First-principles data

With r2SCAN+U, we obtain for α-FeMoO₄ a ΔE_hull of 23 meV per atom and a calculated density of 4.62 g/cm3. Experiment gives it a density of 4.368 g/cm³ (β (MnMoO4 type, monoclinic), X-ray density).
Calculations on Zr₃N₄ [R3̄m, no. 166] with r²SCAN yield a ΔE_hull of 51 meV per atom, a crystal binding energy relative to isolated atoms of 6.93 eV/atom and a calculated density of 6.35 g/cm3. In the lab, Zr3N4 (phase not stated) shows a density of 5.9 g/cm³.
Calculations on MnMoTeO₆ [P2₁2₁2, no. 18] with r2SCAN+U+rVV10 yield a ΔE_hull of 22 meV per atom, a calculated density of 5.19 g/cm3 and a heat of formation with spin-orbit effects included of -1.735 eV/atom.
With r2SCAN+rVV10, we obtain for Na₂USe₄ [Cmmm, no. 65] a ΔE_hull of 132 meV per atom, a crystal binding energy relative to isolated atoms of 3.91 eV/atom, a calculated density of 4.92 g/cm3 and a heat of formation with spin-orbit effects included of -1.211 eV/atom.
Calculations on FrAuBr2Cl [I4/mmm] with r2SCAN+rVV10 yield a ΔE_hull of 0.0 meV per atom, a calculated density of 6.28 g/cm3 and a heat of formation with spin-orbit effects included of -1.105 eV/atom.
Calculations on Rb₃LaO₃ [Imma, no. 74] with r²SCAN yield a ΔE_hull of 29 meV per atom, a crystal binding energy relative to isolated atoms of 4.14 eV/atom and a calculated density of 4.38 g/cm3.
With r2SCAN+rVV10, we obtain for Ba3(SH)4S [P-3m1] a ΔE_hull of 83 meV per atom, a crystal binding energy relative to isolated atoms of 3.89 eV/atom and a calculated density of 3.04 g/cm3.
Calculations on CaMgTaN₃ [P2₁/m, no. 11] with r²SCAN yield a ΔE_hull of 62 meV per atom, a crystal binding energy relative to isolated atoms of 5.69 eV/atom, a calculated density of 6.70 g/cm3 and a heat of formation with spin-orbit effects included of -1.337 eV/atom.
With r²SCAN, we obtain for Ac₅O₄(TeO₃)₂I₃ [C2/m, no. 12] a ΔE_hull of 0.0 meV per atom, a crystal binding energy relative to isolated atoms of 5.45 eV/atom, a calculated density of 7.09 g/cm3 and a heat of formation with spin-orbit effects included of -2.724 eV/atom.
Calculations on ScRhZn₄ [F4̄3m, no. 216] with r²SCAN yield a ΔE_hull of 0.0 meV per atom, a crystal binding energy relative to isolated atoms of 3.10 eV/atom and a calculated density of 7.90 g/cm3.
Calculations on KGeBS₄ [P2₁, no. 4] with r²SCAN yield a ΔE_hull of 0.0 meV per atom, a crystal binding energy relative to isolated atoms of 4.02 eV/atom and a calculated density of 2.51 g/cm3.
With r²SCAN, we obtain for NaAuH₂ [R3̄m, no. 166] a ΔE_hull of 0.0 meV per atom, a crystal binding energy relative to isolated atoms of 2.53 eV/atom, a calculated density of 6.38 g/cm3 and a heat of formation with spin-orbit effects included of -0.231 eV/atom.
With r2SCAN+rVV10, we obtain for US2Br2 [C2/m] a ΔE_hull of 0.0 meV per atom, a crystal binding energy relative to isolated atoms of 4.41 eV/atom, a calculated density of 5.18 g/cm3 and a heat of formation with spin-orbit effects included of -1.378 eV/atom.
Calculations on NdTm₃S₆ [P2₁/m, no. 11] with r²SCAN (remark: 4f levels left out) yield a ΔE_hull of 0.0 meV per atom and a calculated density of 6.12 g/cm3.
Calculations on SrCu₂S₂ [I4/mmm, no. 139] with r²SCAN yield a ΔE_hull of 59 meV per atom, a crystal binding energy relative to isolated atoms of 4.16 eV/atom and a calculated density of 5.20 g/cm3.
Calculations on BaTcO₄Br [C2/m, no. 12] with r2SCAN+rVV10 yield a ΔE_hull of 55 meV per atom, a crystal binding energy relative to isolated atoms of 5.17 eV/atom and a calculated density of 3.89 g/cm3.
Calculations on Cs₃NiBr₅ [C2/m, no. 12] with r2SCAN+U+rVV10 yield a ΔE_hull of 42 meV per atom and a calculated density of 4.21 g/cm3.
With r2SCAN+rVV10, we obtain for BiAtCl₂ [C2/m, no. 12] a ΔE_hull of 25 meV per atom, a calculated density of 5.67 g/cm3 and a heat of formation with spin-orbit effects included of -0.812 eV/atom.
Calculations on Cd(BF₄)F [C2/c, no. 15] with r²SCAN yield a ΔE_hull of 47 meV per atom, a crystal binding energy relative to isolated atoms of 4.47 eV/atom and a calculated density of 3.63 g/cm3.
Calculations on Sr₂Ti₆O₁₃ [C2/m, no. 12] with r2SCAN+U yield a ΔE_hull of 16 meV per atom and a calculated density of 4.28 g/cm3.
Calculations on KCoAu₃(CN)₆ [P312, no. 149] with r²SCAN yield a ΔE_hull of 235 meV per atom, a crystal binding energy relative to isolated atoms of 5.17 eV/atom, a calculated density of 4.50 g/cm3 and a heat of formation with spin-orbit effects included of 0.144 eV/atom. Experiment gives KCoAu3(CN)6 (P312) a density of 4.48 g/cm³ (trigonal, single crystal, measured density).
Calculations on C₄H₆DyFO₆ [C2/m, no. 12] with r2SCAN+rVV10 (remark: 4f levels left out) yield a ΔE_hull of 127 meV per atom and a calculated density of 3.27 g/cm3.
With r2SCAN+rVV10, we obtain for CeBiBr₆ [C2/m, no. 12] a ΔE_hull of 69 meV per atom, a crystal binding energy relative to isolated atoms of 3.40 eV/atom, a calculated density of 4.84 g/cm3 and a heat of formation with spin-orbit effects included of -1.379 eV/atom.
With r²SCAN, we obtain for glaserite-type Cs₃NaMo₂O₈ a ΔE_hull of 4 meV per atom, a crystal binding energy relative to isolated atoms of 4.92 eV/atom and a calculated density of 4.30 g/cm3.
With r²SCAN, we obtain for EuYF5 [C2/c] a ΔE_hull of 0.0 meV per atom, a crystal binding energy relative to isolated atoms of 5.85 eV/atom and a calculated density of 5.85 g/cm3.
Calculations on K2UBrCl6 [P1] with r2SCAN+U yield a ΔE_hull of 55 meV per atom and a calculated density of 2.79 g/cm3.
With r²SCAN, we obtain for Fr₃ThF₇ [Cm, no. 8] a ΔE_hull of 4 meV per atom, a calculated density of 5.90 g/cm3 and a heat of formation with spin-orbit effects included of -3.622 eV/atom.
With r²SCAN, we obtain for EuEr2S4 [Pnma] (remark: 4f levels left out) a ΔE_hull of 0.0 meV per atom, a calculated density of 6.20 g/cm3 and a total magnetic moment without the Er 4f contribution of 0.00 μB per formula unit. When it is measured, the density is 6.18 g/cm³ (CaFe2O4 type, single crystal, X-ray).
With r2SCAN+rVV10, we obtain for Cd₂ZnCl₆ [C2/c, no. 15] a ΔE_hull of 60 meV per atom, a crystal binding energy relative to isolated atoms of 2.72 eV/atom and a calculated density of 3.72 g/cm3.
With r2SCAN+U, we obtain for CsFeTi₂O₆ [C2/c, no. 15] a ΔE_hull of 89 meV per atom and a calculated density of 3.79 g/cm3.
With r²SCAN, we obtain for Ag₂ZnSiS₄ [Pmn2₁, no. 31] a ΔE_hull of 14 meV per atom, a crystal binding energy relative to isolated atoms of 3.56 eV/atom and a calculated density of 4.37 g/cm3. As measured, Ag2ZnSiS4 (monoclinic, Pc) has a density of 4.366 g/cm³ (calculated from X-ray cell).
With r2SCAN+rVV10, we obtain for BaSrPb₂I₈ [P2/m, no. 10] a ΔE_hull of 65 meV per atom, a crystal binding energy relative to isolated atoms of 3.15 eV/atom, a calculated density of 4.93 g/cm3 and a heat of formation with spin-orbit effects included of -1.258 eV/atom.